DFT results

Calculations on Tc3Pt in No. 194 with r2SCAN yield a Tc 4d PDOS per atom integrated over occupied states of 6.0, an EF-referenced center of mass of the occupied Tc 4d partial DOS of -3.10 eV, a Pt 5d PDOS per atom integrated over occupied states of 8.8 and an EF-referenced center of mass of the occupied Pt 5d partial DOS of -4.44 eV.

Calculations on C11b Hf2Cu with r2SCAN yield a Hf 5d PDOS per atom integrated over occupied states of 3.1, an EF-referenced center of mass of the occupied Hf 5d partial DOS of -1.87 eV, a Cu 3d PDOS per atom integrated over occupied states of 9.6 and an EF-referenced center of mass of the occupied Cu 3d partial DOS of -3.53 eV.

Calculations on Li3InU3Se8 in No. 166 with r2SCAN yield a Se 4p PDOS per atom integrated over occupied states of 4.6 and an EF-referenced center of mass of the occupied Se 4p partial DOS of -3.23 eV.

Calculations on Cd4Al6O12S in No. 217 with r2SCAN yield a S 3p PDOS per atom integrated over occupied states of 5.2 and a centroid of the occupied S 3p PDOS (E_VBM = 0) of -0.89 eV.